| Crystal | Space group | Case | Method | Remark | Result |
|---|---|---|---|---|---|
| cubic Cu₄InSr | F4̄3m | - | r²SCAN | - | average DOS within approximately ±0.2 eV of the Fermi level 0.426 states/eV per atom; ħω_p (directional average) 4.779 eV; direction-averaged ρλ 13.09 10⁻¹⁶ Ω m² |
| trigonal C₃Ti₂Zr | P3̄m1 | - | PBEsol+DMFT at 600 K with a fixed double counting | - | spectral weight on magnetic ions normalised to the total at the poorer edge of the DMFT energy gap, assigned 0 if there is no gap or a broad band sets it 0.00 % |
| orthorhombic Am₂Nb₂O₇ | Cmc2₁ | - | r²SCAN | - | density of states at the Fermi energy 0.52 per eV per atom |
| orthorhombic AlPt₂Sr₂ | Fdd2 | - | r²SCAN | - | CIE 1976 lightness 80; CIE 1976 a* coordinate -3; b* value 13; CIELAB chroma 13 |
| rhombohedral V₃W | R3̄m | spin-orbit: if heavy | Eliashberg theory (on r2SCAN's linear response, with PBEsol's spin-orbit correction) | - | r2SCAN-based isotropic Migdal–Eliashberg critical temperature corrected for spin-orbit interaction where applicable 10.4 K; anisotropic Migdal–Eliashberg critical temperature Tc (r²SCAN, SOC-corrected where applicable) 10.6 K; electron-phonon mass enhancement parameter λ at the r2SCAN level, after any spin-orbit coupling correction 0.90; α²F-weighted log-average phonon energy from r2SCAN, including any correction for SOC 19.0 meV; Sommerfeld constant from r2SCAN with any spin-orbit coupling correction included 25.22 mJ/(mol K²); intrinsic London penetration depth from r²SCAN, with any correction for spin-orbit coupling 40 nm |
| NaSr2NpTe4 | P2/m | - | r2SCAN+rVV10 | - | cell volume per atom 35 Å³ per atom |
| monoclinic C₃H₇NO₅ | P2₁/c | - | r2SCAN with spin–orbit coupling | - | hole-band spin splitting 0.00 meV; valence-band spin-splitting coefficient α 0.00 eV Å; conduction band spin-splitting energy 0.00 meV; linear spin-splitting coefficient of the conduction band 0.00 eV Å |
| rhombohedral In₂S₂Se | R3̄m | - | r2SCAN+D3(BJ) | - | bulk modulus B 40 GPa |
| orthorhombic CuNi₃Zr₄ | Pmm2 | - | r²SCAN | - | net spin moment 0.0 μB/atom |
| tetragonal Co₄IrTi₅ | P4/mmm | - | r²SCAN | - | shortest Ti–Co distance 2.58 angstrom; shortest Ti–Ir distance 2.69 angstrom |
| Fe3GaCd2 | P4/mmm | - | DFT-LDA | doubtful: it relaxed to a cell whose proportions differ from the given one's by over 8% | C13 140.3 GPa; C33 163.6 GPa; C44 101.3 GPa; largest on-site spin moment 2.450 μ_B; MAE per atom (> 0 for easy axis) 0.004 meV/atom; uniaxial magnetocrystalline anisotropy constant Ku (positive for easy axis) 0.048 MJ/m³ |
| monoclinic MoS₄Ta | Pc | 2D form, 1 layer | r2SCAN+D3(BJ) | - | cleaving energy 0.5 J/m² |
| orthorhombic Al₂InP₃ | Imm2 | at 2 GPa | r²SCAN | - | distance from Al to its farthest first-shell neighbor 2.366 angstrom; volumetric strain -2.263 % |
| tetragonal MnNiS₂ | P4̄m2 | - | r²SCAN | - | average DOS within approximately ±0.2 eV of the Fermi level 0.481 states/eV per atom; mean Fermi speed 3.370 10⁵ m/s |
| orthorhombic Hf₂LiN₄Y | Cmcm | - | HSE | - | calculated direct band gap 1.46 eV; calculated fundamental gap including spin–orbit effects 1.03 eV; calculated minimum direct band gap with spin-orbit coupling 1.47 eV |
| monoclinic BiSbTe₃ | P2₁/m | - | r2SCAN+rVV10 | - | elastic constant C46 6.0 GPa |
| orthorhombic CrLaOS₂ | Pnma | at 300 K | r²SCAN | - | median heat-carrier speed in the most thermally conductive direction 1.9 km/s; median heat-carrier lifetime in the most thermally conductive direction 7.6 ps |
| orthorhombic GeNi₃Y₄ | Pmm2 | - | r²SCAN | - | plasma energy 2.91 eV; vF,rms 3.05 ×10⁵ m/s; ρλ 20.4 ×10⁻¹⁶ Ω m²; smallest intraband plasma frequency 1.70 eV; ħω_p (max) 3.45 eV; ρλ along the most favorable axis 15.5 ×10⁻¹⁶ Ω m² |
| orthorhombic CuGa₃Sc₂ | Fmmm | - | r²SCAN | - | wavelength of the dip in reflectivity 480 nm; R_min at the reflectivity dip 42 % |
| tetragonal CaF₈LiW | I4̄ | - | r2SCAN+U shifted to the HSE06 gap | - | refractive index at 589 nm (E ⊥ c) 1.58; refractive index nc at 589 nm 1.63 |
| monoclinic LiO₁₂P₄Y | C2/c | - | r²SCAN | without LO-TO splitting | top zone-centre optical mode 1323 cm-1 |
| rhombohedral AlCdSbSe | R3m | at 300 K | r2SCAN+rVV10 | - | phonon frequency below which 50% of the heat is carried for a grain size of 100 nm 58 cm-1; phonon frequency below which 90% of the heat is carried for a grain size of 100 nm 102 cm-1 |
| α-INZr | - | holes in the valence band | r2SCAN with spin–orbit coupling | - | absolute Seebeck coefficient S(T = 600 K) at doping level N = 1e+18 cm⁻³ 554 uV/K; absolute Seebeck coefficient S(T = 600 K) at doping level N = 1e+19 cm⁻³ 360 uV/K; absolute Seebeck coefficient S(T = 600 K) at doping level N = 1e+20 cm⁻³ 196 uV/K; absolute Seebeck coefficient S(T = 600 K) at doping level N = 1e+21 cm⁻³ 126 uV/K |
| rhombohedral F₃Ir | R3̄c | - | r2SCAN+rVV10 | - | crystallographic density Dx 8.78 g/cm^3; formation energy ΔEcp relative to the most competing phases -52 meV/atom; atomization energy per atom 4.11 eV/atom |